Computed values

[r2SCAN] VMo3 (space group Fm-3m): unit cell volume (16 atoms) = 239.8 Å³
[r2SCAN] RbAlBiH (space group R3m): unit cell volume (hexagonal axes) = 349.0 Å³, number of atoms in the cell = 12, volume per atom = 29.08 Å³
[N12] HfSi6TiV (space group Cm): unit cell volume (18 atoms) = 253.0 Å³
[r2SCAN] Cd3Pb3S2Te4 (space group P4mm): unit cell volume (12 atoms) = 352.9 Å³
[r2SCAN] Na2HgF6 (space group Pnnm): unit cell volume (18 atoms) = 264.4 Å³
[r2SCAN] palladium(II) hexafluoropalladate(IV) (PdF3) (space group R-3c): unit cell volume (hexagonal axes) = 309.1 Å³, number of formula units Z = 6
[HSE03] K4ThSe4 (space group C2/m): unit cell volume (18 atoms) = 674.6 Å³, volume per atom = 37.48 Å³
[HSE06] barium lutetium tantalate (Ba2LuTaO6) (space group Fm-3m): unit cell volume (Z = 4) = 589.6 Å³
[r2SCAN+rVV10] hexagonal close-packed metallic silver: unit cell volume = 34.14 Å³, number of atoms in the cell = 2, volume per atom = 17.07 Å³
[TM] AsCaCu2Si (space group I4mm): unit cell volume = 162.6 Å³, number of formula units Z = 2
[MACE-MPA-0+D3(BJ) (machine-learned potential)] gallium(III) antimonide (GaSb) (space group P42/mnm): unit cell volume (8 atoms) = 245.2 Å³
[LAK] Cs2YbCl4 (space group I4/mmm): unit cell volume = 487.5 Å³, number of atoms in the cell = 14, volume per atom = 34.82 Å³
[r2SCAN] Cu3O6ScY2 (space group C2/m): unit cell volume (Z = 2) = 345.7 Å³
[LDA] In3AlGa2N6 (space group P31m): unit cell volume (12 atoms) = 154.1 Å³
[PET-OMat-S (machine-learned potential)] CrPdPt3 (space group Cm): unit cell volume (Z = 2) = 149.9 Å³
[r2SCAN] BClHo4O7 (space group P21/c): unit cell volume (Z = 4) = 714.0 Å³
[LAK] Gd4GaSbS9 (space group Aea2): unit cell volume = 2822 Å³, number of formula units Z = 8, volume per atom = 23.52 Å³
[r2SCAN+rVV10] Ag2HgS2SnTe2 (space group C2): unit cell volume = 451.0 Å³, number of formula units Z = 2
[HSE06] EuFeGe3 (space group I4mm) (remark: doubtful): unit cell volume (10 atoms) = 198.8 Å³, volume per atom = 19.88 Å³
[r2SCAN] Li3Cu2O4 (space group C2/m): unit cell volume (18 atoms) = 174.2 Å³
[MACE-MPA-0 (machine-learned potential)] Ge3PbSn4 (space group Pm): unit cell volume = 250.6 Å³, number of formula units Z = 1
[r2SCAN] HgLuSn2 (space group P4/nmm): unit cell volume = 192.2 Å³, number of atoms in the cell = 8
[MACE-MPA-0 (machine-learned potential)] AuBaF6Ni (space group C2): unit cell volume = 323.1 Å³, number of formula units Z = 2
[PET-OMat-S (machine-learned potential)] C3GePb3Sn (space group Cm): unit cell volume (Z = 2) = 343.0 Å³
[SevenNet-0 (machine-learned potential)] Ge2N8SiTi3 (space group R3m): unit cell volume (hexagonal axes) = 432.5 Å³, number of formula units Z = 3
[r2SCAN] Fe2NaO6Pb (space group P1): unit cell volume (Z = 1) = 116.2 Å³
[PBEsol] AsGa3PSb (space group Cm): unit cell volume (12 atoms) = 282.6 Å³, volume per atom = 23.55 Å³
[PBE] rock-salt boron nitride: unit cell volume (8 atoms) = 43.04 Å³
[TPSS] B2Al4AsSb5 (space group P3m1): unit cell volume = 299.4 Å³, number of formula units Z = 1, volume per atom = 24.95 Å³
[MACE-MPA-0+D3(BJ) (machine-learned potential)] Mo2S3Se (space group P3m1): unit cell volume = 109.9 Å³, number of formula units Z = 1
[r2SCAN] F6LiOs (space group R-3): unit cell volume (hexagonal axes, 24 atoms) = 300.7 Å³
[PBE] FH2In (space group P4/mmm): unit cell volume (Z = 1) = 62.62 Å³